Computed values

According to r²SCAN, Sm3AgSiS7 (P6_3) has an average QTAIM atomic volume of Ag of 17.2 Å^3, an average QTAIM atomic volume of Sm of 17.7 Å^3, an average QTAIM atomic volume of Si of 5.4 Å^3 and an average QTAIM atomic volume of S of 26.0 Å^3.

At the r²SCAN level, GaAlNP (P3m1) (uniaxial strain ∥ [0001]: +4.5%) shows a minimum optical phonon frequency ω_min at the Γ point (imaginary modes negative) of 130.9 cm-1.

According to r²SCAN+rVV10, Na3Tl3MgCl8 (R-3m) has an electron DOS effective mass of 0.63 m_0, an effective density of states in the conduction band at room temperature of 1.3e+19 cm⁻³, a splitting between the lowest and second-lowest conduction bands of 0.53 eV, an effective mass of holes of 0.96 m_0, a hole density-of-states effective mass of 1.4 m_0 and an effective density of states for holes at room temperature of 4.1e+19 cm⁻³.

At the r²SCAN level, BaNd2PdO5 (P4/mbm) shows a bulk modulus B of 134 GPa.

According to r²SCAN, cubic indium nitride has a number of 5s electrons per indium atom in filled states of 0.8, a normalized first moment of the occupied In 5s projected density of states about E_F of -5.61 eV, a number of 5p electrons per indium atom in filled states of 1.0, a normalized first moment of the occupied In 5p projected density of states about E_F of -3.32 eV, a number of 2p electrons per nitrogen atom in filled states of 4.2 and a normalized first moment of the occupied N 2p projected density of states about E_F of -2.31 eV.

At the HSE06 + spin-orbit coupling level, AgMnO4 (P21/c) shows a σ/τ in the direction of maximum conductivity at zero doping and T = 900 K of 0.0037 ×10¹⁸ per Ω m s, a second-largest eigenvalue of the σ/τ tensor at zero doping and 900 K of 0.0016 ×10¹⁸ per Ω m s and an undoped σ/τ along the least conducting axis at 900 K of 0.00063 ×10¹⁸ per Ω m s.

At the r²SCAN level, Ba3Gd2O7 (I4/mmm) shows a current spin polarization of 100 %.

At the r²SCAN level, Sr2NiAuAs2 (P-6m2) shows a minimum gold–arsenic bond distance d_min of 2.47 Å, a minimum nickel–arsenic bond distance d_min of 2.47 Å and a minimum strontium–nickel bond distance d_min of 3.24 Å.

At the r²SCAN level, KSb(CO3)2 (C2/c) shows a minimum carbon–oxygen bond distance d_min of 1.23 Å, a minimum antimony–oxygen bond distance d_min of 2.13 Å and a minimum potassium–oxygen bond distance d_min of 2.76 Å.

At the r²SCAN level, CuAu2ZnGa (P2_1/m) shows a DOS(E_F) (with SOC) of 0.23 per eV per atom.

According to r²SCAN, V5Ga2C3 (R-3m) has an elastic stiffness constant C11 of 387 GPa, an elastic stiffness constant C12 of 87.9 GPa, an elastic stiffness constant C13 of 134 GPa, an elastic stiffness constant C33 of 352 GPa, an elastic stiffness constant C44 of 158 GPa and an elastic stiffness constant C14 of -0.1 GPa.

According to r²SCAN, the BaScPd2Ga2 (10-11) surface (P-3m1) (top layer half a layer of Sc, then Pd) has a vertical relaxation of surface scandium (negative towards the centre of the slab) of -0.32 Å.

At the RPA@r²SCAN level, Zn3GeO (Pm-3m) shows a heat of formation of -0.19 eV atom⁻¹.

According to r²SCAN, PdCr6S8 (R-3) has a hole effective mass in the ab plane of 1.5 m_0 and a c-axis hole mass m_h,c of 0.61 m_0.

According to HSE, FrCsPb2F6 (Fm-3m) (-2.4% biaxial strain in the (111) plane, other dimensions held) (remark: without LO-TO splitting) has an ω_max(Γ) of 446 cm-1.

According to r²SCAN+U, FeInF6 (P-31c) (temperature: 300 K) has a median mean free path of heat-carrying phonons of 23 nm, a median speed of heat-carrying phonons of 2.6 km/s and a median lifetime of heat-carrying phonons of 9.2 ps.

According to MS-B86bl, cotunnite hafnium oxide ((001) in-plane biaxial strain of -1.2%) has an elastic strain energy of 3.917 meV per atom and a half-trace of the in-plane stress tensor (compression negative) of -5.538 GPa.

At the r²SCAN level, titanium arsenide (P6_3/mmc) shows a mean net atomic charge of Ti from Bader analysis of 1.45 e and a mean net atomic charge of As from Bader analysis of -1.45 e.

At the r²SCAN level, the (001) surface of CdAs2 (P21/c) (4.1 Å film) shows an average nearest-neighbor distance ⟨d_NN⟩ of 2.421 Å, a film thickness t from the outermost nuclear positions of 3.862 Å and a minimum nearest-neighbour distance of 2.286 Å.

According to GGA-PBEsol, HfRuPtSi2 (I-4m2) has a near-Fermi-level density of states (DOS, window half-width ≈ 0.2 eV) of 0.357 states/eV per atom, a modulus of rigidity (Hill average) of 95.10 GPa, a VRH Young's modulus of 248.5 GPa, an elastic stiffness c11 of 327.4 GPa, an elastic stiffness c12 of 164.3 GPa and an elastic stiffness c13 of 140.9 GPa.

According to r²SCAN, LiAgSiF6 (P-31c) has a minimum silicon–fluorine bond distance d_min of 1.70 Å, a minimum lithium–fluorine bond distance d_min of 2.00 Å and a minimum silver–fluorine bond distance d_min of 2.46 Å.

According to HISS, a substitutional Br impurity at the F site (BrF) (site 1 of 3) in SrMnF5 (C2/c) (1 of 20 replaced) (remark: not the ground state; doubtful) has a calculated maximum gap around the Fermi energy of 3.896 eV.

According to r²SCAN+rVV10, W2C(101)/trigonal La2O3(01-11) has a minimum atom–atom distance between film and substrate of 1.97 Å and an interface dipole of 2.43 eV.

According to r²SCAN+rVV10, the Ra2Sb2Te3 (01-15) surface (R-3m) has a surface energy per unit area of 0.32 J/m2.